Within r2SCAN, hexagonal Hf<sub>3</sub>Ir<sub>2</sub>Au<sub>3</sub> [P-62m, No. 189] is found to have a V<sub>zz</sub>(Hf) of 23.2 ×10²¹ V/m², a η<sub>Q</sub>(Hf) of 0.27, an absolute value of the nuclear quadrupole coupling constant of hafnium of 1889 MHz and a maximum hafnium nuclear quadrupole resonance (NQR) frequency of 402 MHz.
Within r2SCAN, orthorhombic BaCuAl [Pnma, No. 62] is found to have a mean net atomic charge of Ba from Bader analysis of 1.05 e, a mean net atomic charge of Cu from Bader analysis of -1.16 e and a mean net atomic charge of Al from Bader analysis of 0.11 e.
Within r²SCAN+SOC, rhombohedral Mn<sub>4</sub>GeSe<sub>8</sub> [R-3m, No. 166] is found to have a spin magnetization μ₀M of 0.56 T.
Within r2SCAN, monoclinic Mg<sub>2</sub>Rh<sub>4</sub>Zn<sub>3</sub> [C2/m, No. 12] is found to have a real part of the dielectric function at 633 nm of -9.1 and an ε″(633 nm) of 18.